Compound	Symmetry	experiment	Method	Result
NiC6N2H4Br2	Pmc21, orthorhombic	-	r2SCAN+rVV10	Curie temperature 6.5 K; mean field temperature 44 K; Curie Weiss temperature 44 K; magnon bandwidth 23 meV
huntite-type YCr3(BO3)4	-	-	r2SCAN+U	Curie temperature 21 K; mean field temperature 25 K; Curie Weiss temperature 25 K; magnon bandwidth 7.5 meV; spin wave stiffness 18 meV Å²; exchange stiffness 0.34 pJ/m
V3O5	P-1, triclinic	V3O5 (monoclinic, high-temperature, C2/c): Curie-Weiss temperature -256 K (above the 430 K transition)	r2SCAN+U	Curie temperature 131 K; mean field temperature 213 K; Curie Weiss temperature 178 K; magnon bandwidth 157 meV; spin wave stiffness 72 meV Å²; exchange stiffness 1.8 pJ/m
CaV4S8	Cm, monoclinic	-	r2SCAN meta-GGA	Curie temperature 250 K; mean field temperature 782 K; Curie Weiss temperature 720 K; magnon bandwidth 482 meV; spin wave stiffness 139 meV Å²; exchange stiffness 1.2 pJ/m
PaVO4	Cmmm, orthorhombic	-	r2SCAN meta-GGA	Curie temperature 40 K; mean field temperature 64 K; Curie Weiss temperature 64 K; magnon bandwidth 33 meV; spin wave stiffness 42 meV Å²; exchange stiffness 0.43 pJ/m
CrF5	C2/c, monoclinic	-	r2SCAN+U+rVV10	Curie temperature 10 K; mean field temperature 14 K; Curie Weiss temperature 14 K; magnon bandwidth 13 meV; spin wave stiffness 24 meV Å²; exchange stiffness 0.13 pJ/m